Computed values

## LiAgYCl5 (C2/c)
r²SCAN+rVV10 shifted to the HSE06 gap results
onset of direct absorption at 1 per μm: 5.47 eV
theoretical onset above band gap: 0.51 eV
onset of direct absorption at 10 per μm: 5.70 eV
direct absorption at 589 nm: 0.00 per μm
efficiency of an ideal solar cell 0.5 μm thick by direct absorption: 0.0 %

## Zr6Nb2O17 (C2)
r²SCANh results
remark: without LO-TO splitting
highest zone-center phonon: 784 cm-1

## C15 Cu₂Mg, neutral V_Mg, Mg-rich
r²SCAN results
formation energy: 1.64 eV

## Be2(BO3)F (R-3c), electrons
HSE06 with spin–orbit coupling results
Seebeck coefficient at 600 K (doping 1e+18 per cm³): -522 μV/K
Seebeck coefficient at 600 K (doping 1e+19 per cm³): -325 μV/K
Seebeck coefficient at 600 K (doping 1e+20 per cm³): -145 μV/K